Compound, Symmetry, Functional, Remark, Result
NbMn2AlC2, P6_3/mmc, PBEsol, -, cell volume (Z = 2) 132.6 Å³; volume per atom 11.05 Å³
Hf2W2N5, C2/m, LDA, -, cell volume (Z = 2) 198.2 Å³; volume per atom 11.01 Å³
effenbergerite (BaCuSi4O10), -, r²SCAN, -, cell volume 905.0 Å³; number of atoms in the cell 64
BaPd4BiP2, P4/mmm, r²SCAN, -, cell volume (Z = 1) 171.3 Å³; volume per atom 21.41 Å³
AuSbSSe, R3m, PBE+D3, -, "cell volume (hexagonal axes, 12 atoms) 340.4 Å³; volume per atom 28.36 Å³"
LaBiFe2O6, R3, PBEsol, doubtful, cell volume (hexagonal axes) 338.5 Å³; number of atoms in the cell 30; volume per atom 11.28 Å³
BiTaP2Cl2, P-6m2, rev-vdW-DF2, -, cell volume (6 atoms) 126.0 Å³
Zn2SnO4, Imma, HSE06, -, cell volume (56 atoms) 655.9 Å³
Ag2Cr3TaS8, R-3m, r²SCAN, -, cell volume (hexagonal axes) 810.6 Å³; number of formula units Z 3
GeTeO4, Cmmm, PBEsol, -, cell volume (12 atoms) 142.2 Å³
Ti2In2N, P6_3/mmc, r²SCAN, -, cell volume 164.6 Å³; number of formula units Z 2
YB6, Pm-3m, PBEsol, -, cell volume 67.69 Å³; number of formula units Z 1; volume per atom 9.670 Å³
AuLiBrI, P3m1, PBE+D3, -, cell volume 326.0 Å³; number of formula units Z 3
MgZnCd5Te7, Cm, PBEsol, -, cell volume 926.2 Å³; number of atoms in the cell 28
Sr2TeBr2, P-3m1, r²SCAN+rVV10, -, cell volume (Z = 1) 174.7 Å³
Mg4NiO5, P6_3/mmc, r²SCAN+U, -, cell volume 185.8 Å³; number of formula units Z 2
Ta2Ru5, R-3m, r²SCAN, -, "cell volume (hexagonal axes, 21 atoms) 311.6 Å³"
In2Ga2TeSeS2, Cm, HSE06+D3(BJ), -, cell volume 417.9 Å³; number of formula units Z 2
Mo2Ta2S7Se, P3m1, PBE+D3(BJ), -, cell volume 220.4 Å³; number of atoms in the cell 12; volume per atom 18.36 Å³
La2YHfN4, P2/m, r²SCAN, -, cell volume (8 atoms) 122.7 Å³
Pb2HfZrO6, Cm, HSE06, -, cell volume (20 atoms) 289.6 Å³; volume per atom 14.48 Å³
KCaCO3F, P-6m2, PBE, -, cell volume (Z = 1) 103.4 Å³; volume per atom 14.77 Å³
InGa3Al2N6, P31m, r²SCAN, -, cell volume 139.5 Å³; number of formula units Z 1
HfSiC2, P63mc, PBEsol, -, cell volume (Z = 2) 104.3 Å³